Simulation summary

According to r2SCAN meta-GGA, tetragonal SiS<sub>2</sub> has a unit-cell volume (Z = 4) of 267.4 Å³.
At the r²SCAN+rVV10 level, monoclinic titanium niobium selenide (TiNbSe<sub>4</sub>) (space group P2/m, No. 10) shows a unit-cell volume of 135.9 Å³ and a number of formula units Z of 1.
At the r2SCAN meta-GGA level, tetragonal barium magnesium zirconium oxide (BaMgZr<sub>2</sub>O<sub>6</sub>) (space group I-42m, No. 121) shows a unit-cell volume of 266.5 Å³ and a number of formula units Z of 2.
According to r2SCAN meta-GGA, Pd5InSi (space group P4/mmm) has a unit-cell volume of 109.5 Å³ and a number of formula units Z of 1.